Computed values

crystal	symmetry	method	remark	result
Na2PbHgCl6	R3	r2SCAN+rVV10	-	cell volume V (hexagonal axes, Z = 3) 788.4 Å³
In2AlBSb4	Amm2	DFT-PBEsol	-	cell volume V 456.9 Å³; number of formula units Z 2
orthorhombic C11H10Cl2N2O9	#18	r2SCAN+rVV10	-	unit cell volume (Z = 2) 682.7 Å³; volume per atom 10.04 Å³
tetragonal ScPt2Cu	#123	DFT (r2SCAN)	-	unit cell volume (4 atoms) 60.24 Å³
triclinic Au2Sc3F15	#2	r2SCAN+rVV10	-	unit cell volume (20 atoms) 307.8 Å³
tetragonal Ag2CdZrO4	#82	DFT (r2SCAN)	-	unit cell volume (Z = 2) 263.5 Å³
orthorhombic calcium metagermanate perovskite	-	DFT (r2SCAN)	-	unit cell volume 207.1 Å³; number of formula units Z 4; volume per atom 10.36 Å³
RuZn4Cd2	I4/mmm	PET-OMat-S (machine-learned potential)	-	unit cell volume (14 atoms) 244.3 Å³
BaLaIn2	Pmmn	DFT-PBE	-	cell volume V (Z = 2) 298.0 Å³
rhombohedral Ag3VS3Se	#160	hybrid DFT (HSE06)	-	cell volume (hexagonal axes, Z = 3) 682.7 Å³
tetragonal BaSrTa2Ir2	#99	DFT-PBEsol	-	unit cell volume 154.7 Å³; number of formula units Z 1
trigonal Zn3HgS4	#156	Stillinger-Weber (force field)	-	unit-cell volume 168.5 Å³; number of formula units Z 1; volume per atom 21.06 Å³
HfCoIrSi2	Cmme	DFT-PBEsol	-	unit cell volume (20 atoms) 282.5 Å³
rhombohedral sodium tantalate (NaTaO3)	#161	DFT (r2SCAN)	-	volume of the unit cell (hexagonal axes, Z = 6) 355.0 Å³
hexagonal MgCdZnSe3	#186	DFT (LDA)	-	conventional cell volume 297.7 Å³; number of formula units Z 2
orthorhombic NaSb3O4Cl2	#38	DFT (r2SCAN)	-	volume of the unit cell 340.6 Å³; number of formula units Z 2
Rh9Ir2Zn	P4/mmm	DFT (r2SCAN)	-	unit cell volume (Z = 1) 165.4 Å³
monoclinic CoNi3SiGe3	#6	MACE-MPA-0 (machine-learned potential)	-	unit cell volume 105.0 Å³; number of atoms in the cell 8
CsZnCl3	R-3m	SevenNet-0 (machine-learned potential)	-	unit-cell volume (hexagonal axes) 1262 Å³; number of atoms in the cell 45
hexagonal Ti2WN3	#189	DFT (r2SCAN)	-	conventional cell volume 58.74 Å³; number of formula units Z 1
tetragonal Ta5Ir4Pd	#123	optPBE-vdW	-	volume of the conventional unit cell 163.3 Å³; number of atoms in the cell 10
chalcopyrite copper gallium sulfide	-	DFT-PBEsol	-	unit-cell volume (Z = 4) 297.5 Å³
orthorhombic CrPd6Ru2	#71	DFT-PBEsol	doubtful	cell volume V 252.0 Å³; number of formula units Z 2; volume per atom 14.00 Å³
rhombohedral CrCoF6	#148	CHGNet 0.3.0 (machine-learned potential)	-	unit-cell volume (hexagonal axes) 303.4 Å³; number of atoms in the cell 24